Simulation summary

Cd₃F₂Cl₄ in I4/mmm was studied in PBEsol, where its volume of the conventional unit cell (18 atoms) equals 482.7 Å³.

double perovskite YBa₂SbO₆ was studied in r2SCAN, where its conventional cell volume (40 atoms) equals 600.0 Å³ and its volume per atom equals 15.00 Å³.

GaMnFe₂ in Fm3̄m was studied in optB88-vdW, where its unit cell volume equals 182.9 Å³ and its number of formula units Z equals 4.

Within r2SCAN, Co₅V₄Mg in P4/mmm is found to have a cell volume V (Z = 1) of 123.8 Å³.

Within r2SCAN, TiCs₂SiO₅ in C2 is found to have a unit cell volume (36 atoms) of 726.1 Å³.

Within r2SCAN+rVV10, GaCoBa in P2₁/m is found to have a unit cell volume (6 atoms) of 175.1 Å³.

SnCd₂₄Mg₅Se₃₀ in C2 was studied in HSEsol, where its volume of the conventional unit cell equals 3340 Å³, its number of formula units Z equals 2 and its volume per atom equals 27.83 Å³.

Within LDA, calcite-type InBO3 in R-3c is found to have a unit cell volume (hexagonal axes, Z = 6) of 304.0 Å³.

Within PBEsol, copper metavanadate in P1̄ is found to have a volume of the conventional unit cell of 113.9 Å³ and a number of atoms in the cell of 9.

Sc₅S₆ in C2/m was studied in PBEsol, where its volume of the unit cell (22 atoms) equals 401.8 Å³.

WV₈Ge in R3̄m was studied in r2SCAN, where its cell volume (hexagonal axes) equals 411.3 Å³, its number of atoms in the cell equals 30 and its volume per atom equals 13.71 Å³.

Al₃Ac in P6₃/mmc was studied in r2SCAN, where its unit cell volume (8 atoms) equals 195.6 Å³.

Within PBEsol, TiNbO4 in Cmmm is found to have a conventional cell volume of 132.1 Å³ and a number of atoms in the cell of 12.

Within r2SCAN+U+rVV10, MnCaCs₂I₆ in P3̄m1 is found to have a unit cell volume of 421.8 Å³ and a number of formula units Z of 1.

Within r2SCAN+rVV10, Zn₃HgSTe₃ in P3m1 is found to have a cell volume of 219.1 Å³, a number of formula units Z of 1 and a volume per atom of 27.39 Å³.

Within r2SCAN, PdGdAs in R3m is found to have a volume of the conventional unit cell (hexagonal axes, Z = 15) of 929.7 Å³.

cubic strontium zirconate was studied in PBEsol, where its unit cell volume equals 71.36 Å³ and its number of atoms in the cell equals 5.

InPtK₂ in I4̄2m was studied in r2SCAN, where its cell volume (32 atoms) equals 1093 Å³ and its volume per atom equals 34.16 Å³.

Within LDA, NbZr3N4 in P-6m2 is found to have a unit cell volume of 89.86 Å³ and a number of formula units Z of 1.

cesium tetraiodoferrate(III) in Pnma was studied in r2SCAN+U+rVV10, where its unit-cell volume (24 atoms) equals 1095 Å³.

Tc₂RhO₆ in P4₂/mnm was studied in r2SCAN, where its unit cell volume equals 194.0 Å³, its number of formula units Z equals 2 and its volume per atom equals 10.78 Å³.

Within optB86b-vdW, tetragonal AuCsBr₃ perovskite in I4/mmm is found to have a unit cell volume of 670.4 Å³ and a number of atoms in the cell of 20.

RuVSi in F4̄3m was studied in PET-OMAD-S (machine-learned potential), where its unit cell volume (12 atoms) equals 180.5 Å³.

Within PBE, V2W3N5 in P-6m2 is found to have a conventional cell volume of 97.21 Å³, a number of atoms in the cell of 10 and a volume per atom of 9.721 Å³.

Within BEEF-vdW, InAuAs2 in P2/m is found to have a cell volume of 97.54 Å³ and a number of formula units Z of 1.

CaP₄ in P2₁/c was studied in HSE06, where its cell volume equals 231.7 Å³ and its number of formula units Z equals 2.

zinc blende cupric oxide was studied in PBE, where its cell volume (Z = 4) equals 93.72 Å³.

Within r2SCAN+SOC, BiCo₄In₄Sb₃ in P4̄3m is found to have a conventional cell volume (12 atoms) of 237.5 Å³.

In₅C₃ in P1̄ was studied in r2SCAN, where its volume of the conventional unit cell (Z = 8) equals 1341 Å³.

Within rSCAN, Nb₃HfC₄ in Pm3̄m is found to have a cell volume V (Z = 1) of 92.75 Å³ and a volume per atom of 11.59 Å³.

zinc-blende GaN in F-43m was studied in HSE06, where its volume of the conventional unit cell equals 90.71 Å³ and its number of atoms in the cell equals 8.

Within PBEsol, Cu6Pb in R-3m is found to have a unit-cell volume (hexagonal axes, 21 atoms) of 287.0 Å³.